With r²SCAN, we obtain for NiAg$_{6}$Au$_{17}$ intermetallic (space group P$\bar{6}$2m) (remark: the magnetic order is undecided) a largest atomic moment of 0.26 μB, a magnetisation of 0.01 T, a size of the spin polarisation at Fermi level of 4 % and a lead of parallel spins over the best other order of 0.0 meV per magnetic atom. Calculations on a substitutional Sb impurity at the Ge site (Sb$_{Ge}$) in Sr$_{3}$Ge$_{2}$B$_{6}$O$_{16}$ (space group P$\bar{1}$) with r2SCAN with HSE06 band edges yield a unpaired electrons (charge +1) of 0.00, a unpaired electrons (charge 0) of 1 and a unpaired electrons (charge -1) of 0.00. Calculations on a single cobalt impurity atom in Zr$_{3}$AlC$_{2}$ MAX phase (space group P6$_{3}$/mmc) with r²SCAN (remark: it replaces Al) yield a heat of solution at saturation of 1.66 eV, a change of volume of -2.6 Å³ per solute atom and a solute moment of 1.7 μB. Calculations on FeBO$_{3}$ (space group P6$_{3}$/mmc) with r2SCAN+U yield an energy above hull of 148 meV/atom and a density of 3.31 g/cm³. In the lab, FeBO3 (trigonal, R-3c) shows a density of 4.28 g/cm³ (298 K, X-ray density).